Compound, Space group, System, Method, Remark, γ_surf [J/m²]
InGaAlP3, Cmc21, "(110) surface, 11.6 Å film", DFT-HSE06, -, 0.7
Mn2CoAl2B2, Cmmm, "(100) surface, 7.1 Å film", DFT-PBEsol, -, 3.4
BaSrZr2O6, Cmmm, (100) surface, DFT-r2SCAN, -, 1.2
C₆TiZr₅, #12, "(100)-oriented surface, 20.8 Å thick layer", vdW-DF-C09, doubtful: it includes the strain energy of another functional's geometry, 2.0
Ca₂MgO₆Te, #2, (110)-oriented surface, DFT-r2SCAN, -, 1.0
AgCuGaInTe₄, #82, (110)-oriented surface, r²SCAN+rVV10, -, 0.4
LiBa24Sb6I29, C2/m, (001) surface, DFT-r2SCAN, -, 0.1
Al₂Cu₄Li₃, #164, (0001)-oriented surface, DFT-r2SCAN, -, 0.7
AlCoGa₄, #140, "(110)-oriented surface, spin-unpolarized", DFT-r2SCAN, -, 1.0
BrI₂OW, #12, (001)-oriented surface, DFT-r2SCAN, -, 0.0
CdPo, #216, (100)-oriented surface, r²SCAN+rVV10, -, 0.3
Sc2Cu5Ga3, Cmc21, (110) surface, DFT-r2SCAN, -, 1.5
RuV₃Zr₂, #194, "(10-10)-oriented surface, 9.0 Å thick layer", DFT-r2SCAN, -, 2.4
GeSbY₂, #63, "(001)-oriented surface, 6.1 Å thick layer", DFT-PBEsol, -, 1.2
Ta3CoB5, P-62c, "(10-11) surface, no spin", DFT-r2SCAN, -, 3.2
Zr5Al3, P63/mcm, "(10-11) surface, ending in Zr over Al", DFT-r2SCAN, -, 1.8
RuTaTiW, #99, "(110)-oriented surface, 17.7 Å thick layer", DFT-PBEsol, -, 3.0
Hf₂MnO₅, #63, (110)-oriented surface, DFT-r2SCAN, -, 1.0
Ga5P2AsSb2, Imm2, "(100) surface, 8.1 Å film", r²SCAN+rVV10, -, 0.8
YNi4As2, P42/mnm, "(001) surface, 3.7 Å film", MACE-MPA-0 (machine-learned potential), -, 1.4
CuPaF6, R-3, (0001) surface, r²SCAN+rVV10, -, 0.2
orthorhombic NiSiTi, -, "(013)-oriented surface, spin-unpolarized", DFT-r2SCAN, -, 2.5
Zn3TeSe2, Cc, "(010) surface, ending in ZnTeSe over Zn", r²SCAN+rVV10, -, 0.5
CoCuNiTi, #99, "(110)-oriented surface, 4.2 Å thick layer", DFT-PBEsol, -, 2.0
Al₂NiO₆Si, #146, (2-1-16)-oriented surface, DFT-r2SCAN, -, 1.7
Bi₆FeNb₃O₁₈, #1, (10-3)-oriented surface, DFT-r2SCAN, perhaps lowered by a distortion, 0.8
AuPrTe₂, #57, (100)-oriented surface, r²SCAN+rVV10, -, 0.6
As₂LaNi₂, #129, "(111)-oriented surface, spin-unpolarized", DFT-r2SCAN, -, 1.1
gamma-CuI, F-43m, "(110) surface, 10.5 Å film", BLYP, -, 0.1
Fe₂MgSc₃, #123, "(101)-oriented surface, 11.9 Å thick layer", DFT-PBEsol, -, 1.7
chalcopyrite As₂BeSi, -, (110)-oriented surface, r²SCAN+rVV10, -, 1.1
BaO₆Te₂, #63, (110)-oriented surface, DFT-r2SCAN, -, 0.6